{"formula": "SnCsIBr2 perovskite", "sg": "P4/mmm", "xc": "r2SCAN+rVV10", "mean Bader charge on cesium atoms [e]": 0.88, "mean Bader charge on tin atoms [e]": 1.11, "mean Bader charge on iodine atoms [e]": -0.61, "mean Bader charge on bromine atoms [e]": -0.69}
{"formula": "SnMgP2O7", "sg": "P-1", "xc": "r2SCAN meta-GGA", "mean Bader charge on magnesium atoms [e]": 1.79, "mean Bader charge on tin atoms [e]": 1.56, "mean Bader charge on phosphorus atoms [e]": 3.87, "mean Bader charge on oxygen atoms [e]": -1.59}
{"formula": "Ag4TiS4", "sg": "I-42m", "xc": "r2SCAN meta-GGA", "mean Bader charge on silver atoms [e]": 0.43, "mean Bader charge on titanium atoms [e]": 1.73, "mean Bader charge on sulfur atoms [e]": -0.87}
{"formula": "AlHS", "sg": "Pnnm", "xc": "r2SCAN+rVV10", "mean Bader charge on aluminum atoms [e]": 2.31, "mean Bader charge on hydrogen atoms [e]": -0.72, "mean Bader charge on sulfur atoms [e]": -1.60}
{"formula": "CuRh2Mg6", "sg": "P-3m1", "xc": "r2SCAN meta-GGA", "mean Bader charge on magnesium atoms [e]": 1.48, "mean Bader charge on rhodium atoms [e]": -3.73, "mean Bader charge on copper atoms [e]": -1.42}
{"formula": "Bi2Au9Ca", "sg": "P6_3/mmc", "xc": "r2SCAN meta-GGA", "mean Bader charge on calcium atoms [e]": 1.54, "mean Bader charge on gold atoms [e]": -0.28, "mean Bader charge on bismuth atoms [e]": 0.49}
{"formula": "Sn3B4O9", "sg": "P2_1/c", "xc": "r2SCAN meta-GGA", "mean Bader charge on tin atoms [e]": 1.43, "mean Bader charge on boron atoms [e]": 2.44, "mean Bader charge on oxygen atoms [e]": -1.56}
{"formula": "ZnNi2", "sg": "C2/m", "xc": "r2SCAN meta-GGA", "mean Bader charge on nickel atoms [e]": -0.13, "mean Bader charge on zinc atoms [e]": 0.27}
{"formula": "TlV3S5", "sg": "C2/m", "xc": "r2SCAN meta-GGA", "mean Bader charge on thallium atoms [e]": 0.67, "mean Bader charge on vanadium atoms [e]": 1.51, "mean Bader charge on sulfur atoms [e]": -1.04}
{"formula": "C2H4CdIN5", "sg": "P21/c", "xc": "r2SCAN+rVV10", "mean Bader charge on cadmium atoms [e]": 1.11, "mean Bader charge on carbon atoms [e]": 1.64, "mean Bader charge on nitrogen atoms [e]": -1.13, "mean Bader charge on hydrogen atoms [e]": 0.45, "mean Bader charge on iodine atoms [e]": -0.53}